First-principles data

r2SCAN+rVV10 run on CdGe₂I₆ (R-3) finished: calculated band gap = 2.4 eV
hybrid DFT (HSE06) run on CaBi6O4(AsO4)4 (P-1) finished: calculated band gap = 4.8 eV
hybrid DFT (HSE06) run on AlIn₄Sb₅ (100) (I-4m2), t_film = 4.6 Å finished: calculated band gap = 1.6 eV
WC run on Ag₂CdZr (I-4m2) finished: calculated band gap = 0.0 eV
hybrid DFT (HSE06) run on RhLi₂Cl₆ (P2₁/c) finished: calculated band gap = 1.5 eV
GW (G0W0@r2SCAN) run on PtTl₂Cl₆ (Fm-3m) finished: calculated band gap = 3.5 eV
DFT (r2SCAN) run on Ga₂CaSiN₄ (I-42m), P = 6 GPa finished: calculated band gap = 2.5 eV
DFT (r2SCAN) run on Ca2TaN3 (Cmce) finished: calculated band gap = 2.4 eV
r2SCAN+rVV10 run on AgNaKBr₃ (P2₁/m) finished: calculated band gap = 2.7 eV
hybrid DFT (HSE06) run on Pt₄TiZr₂Sb₄ (I-42m) finished: calculated band gap = 1.1 eV
hybrid DFT (HSE06) run on PtP₂ (C2/c) finished: calculated band gap = 0.7 eV
DFT-PBEsol run on ZnZr₃P (Cmcm), using the Zr₃SiP cell parameters finished: calculated band gap = 0.0 eV